Simulation summary

1. NaSr₄Ir₁₂B₁₂ [F222, no. 22]: r²SCAN total spin moment per formula unit 0.00 μB
2. MnGaSbS [R3m, no. 160]: r²SCAN (remark: not the ground state) magnetic moment per formula unit 5.00 μB